## La$_3$Pd$_4$P$_4$ [Immm, no. 71]
r2SCAN meta-GGA results
elastic constant C$_{11}$: 174 GPa
elastic constant C$_{12}$: 70.2 GPa
elastic constant C$_{13}$: 74.5 GPa
elastic constant C$_{22}$: 203 GPa
elastic constant C$_{23}$: 91.1 GPa
elastic constant C$_{33}$: 203 GPa

## Y$_2$Ni$_2$Ag$_3$ [Cmmm, no. 65]
r2SCAN meta-GGA results
elastic constant C$_{44}$: 29.4 GPa
elastic constant C$_{55}$: 53.3 GPa
elastic constant C$_{66}$: 35.0 GPa

## V$_3$OF$_{11}$ [Pc, no. 7]
r²SCAN+U+rVV10 results
elastic constant C$_{46}$: -2.1 GPa

## Sc$_2$ZrGa$_9$ [P4/mmm, no. 123]
r2SCAN meta-GGA results
elastic constant C$_{11}$: 152 GPa
elastic constant C$_{12}$: 58.4 GPa
elastic constant C$_{13}$: 58.1 GPa
elastic constant C$_{33}$: 154 GPa
elastic constant C$_{44}$: 29.1 GPa
elastic constant C$_{66}$: 28.2 GPa